compound; symmetry; case; method; median speed of heat-carrying phonons along the highest-κ direction [km s⁻¹]; median lifetime of heat-carrying phonons along the direction of highest thermal conductivity [ps]
Zr2Al4C5; R-3m; at 300 K; r2SCAN; 2.9; 8.9